DFT results

LaYNb2O8 (space group P2)
functional: DFT-r2SCAN
volume of the unit cell: 156.0 Å³
number of atoms in the cell: 12

spinel Sn3N4 (space group Fd-3m)
functional: PET-OMAD-S+D3(BJ) (machine-learned potential)
unit cell volume: 724.7 Å³
number of formula units Z: 8

Ag2CoF6 (space group P21/c)
functional: r2SCAN+U
conventional cell volume: 255.1 Å³
number of formula units Z: 2
volume per atom: 14.17 Å³

Ti₄N₃ (space group Cmmm)
functional: GFN1-xTB (tight binding)
cell volume V: 146.5 Å³
number of atoms in the cell: 14

Al₅Ru₆Mn (space group Cmmm)
functional: DFT-r2SCAN
cell volume V (Z = 2): 317.5 Å³
volume per atom: 13.23 Å³

Al₆Rh₂CoRu₃ (space group Cmmm)
functional: DFT-r2SCAN
volume of the unit cell: 310.9 Å³
number of formula units Z: 2

VIrO₃ (space group R3c)
functional: DFT-PBE
remark: not the ground state
conventional cell volume (hexagonal axes): 320.3 Å³
number of atoms in the cell: 30

Mo₂NbS₆ (space group Cm)
functional: r2SCAN+rVV10
cell volume (Z = 2): 329.3 Å³

Ga₃In₂N₅ (space group R3m)
functional: PET-MAD-S 1.6 (machine-learned potential)
cell volume V (hexagonal axes, 30 atoms): 390.8 Å³

AuTa₄ (space group I4/m)
functional: vdW-DF3-opt2
cell volume: 177.9 Å³
number of formula units Z: 2
volume per atom: 17.79 Å³

B20 rhenium monosilicide
functional: HSE06+D3
unit-cell volume: 103.9 Å³
number of atoms in the cell: 8

In₂SrP₂ (space group R-3m)
functional: optB88-vdW
volume of the conventional unit cell (hexagonal axes, Z = 3): 401.8 Å³
volume per atom: 26.79 Å³

zinc orthosilicate (space group Pbam)
functional: DFT-r2SCAN
volume of the unit cell (Z = 2): 127.3 Å³

MgTlNaBr₄ (space group P2₁/m)
functional: r2SCAN+rVV10
cell volume V: 434.3 Å³
number of atoms in the cell: 14

ScYBiAlO6 (space group R3)
functional: DFT-PBE
volume of the unit cell (hexagonal axes): 382.2 Å³
number of atoms in the cell: 30

PdBi (space group P2₁/c)
functional: MACE-MPA-0 (machine-learned potential)
cell volume: 349.7 Å³
number of atoms in the cell: 16

MoTaHf₂C₄ (space group P6₃/mmc)
functional: DFT-r2SCAN
unit-cell volume: 183.5 Å³
number of atoms in the cell: 16
volume per atom: 11.47 Å³

Hf2Te (space group C2/m)
functional: DFT-r2SCAN
cell volume V: 577.2 Å³
number of formula units Z: 8
volume per atom: 24.05 Å³

Al₆CuAg₂ (space group Immm)
functional: MACE-MPA-0 (machine-learned potential)
conventional cell volume (18 atoms): 325.5 Å³

MoW₄Nb (space group Amm2)
functional: HSE12s+SOC
conventional cell volume: 192.1 Å³
number of formula units Z: 2
volume per atom: 16.01 Å³

TaCsSeF₄ (space group P4)
functional: r2SCAN+rVV10
cell volume V (Z = 1): 153.0 Å³

Ti₁₅ZnMg₄N₂₀ (space group P4/m)
functional: DFT-r2SCAN
unit cell volume: 379.6 Å³
number of formula units Z: 1

CaGeP₂ (space group I-42d)
functional: DFT-PBEsol
unit cell volume (Z = 4): 356.7 Å³

face-centered cubic lanthanum metal
functional: DFT-r2SCAN
conventional cell volume: 147.3 Å³
number of atoms in the cell: 4

Mo₃GaO₆ (space group R-3)
functional: DFT-r2SCAN
unit cell volume (hexagonal axes): 1454 Å³
number of atoms in the cell: 120
volume per atom: 12.12 Å³

Mo₂TiN₄ (space group Pnnm)
functional: DFT-r2SCAN
volume of the conventional unit cell (14 atoms): 146.7 Å³

omeiite (OsAs₂) (space group Pnnm)
functional: DFT-PBEsol
unit-cell volume (Z = 2): 101.2 Å³

ThAuCsTe₃ (space group Cmcm)
functional: r2SCAN+rVV10
conventional cell volume (Z = 4): 868.6 Å³

Ga₂Hf₆N (space group P-3m1)
functional: PET-OMAD-S (machine-learned potential)
volume of the unit cell (9 atoms): 159.8 Å³

GaPTe₂ (space group R-3m)
functional: PET-OMat-S (machine-learned potential)
cell volume V (hexagonal axes, 12 atoms): 296.6 Å³

Cd₂(OH)F₃·H₂O (space group P1)
functional: r2SCAN+rVV10
unit cell volume (10 atoms): 109.0 Å³
volume per atom: 10.90 Å³

RhNi₃La₂ (space group R-3m)
functional: DFT-r2SCAN
unit cell volume (hexagonal axes, 18 atoms): 302.8 Å³
volume per atom: 16.82 Å³